{"formula": "SrRh3BAs", "sg": "Cmcm, no. 63", "xc": "r2SCAN", "arsenic 4p occupation number per atom": 3.6, "occupied As 4p band center relative to the Fermi level [eV]": -4.35}